When GeMo2N4 (space group Pc) is calculated with DFT-r2SCAN, the unit cell volume (56 atoms) is 631.1 Å³.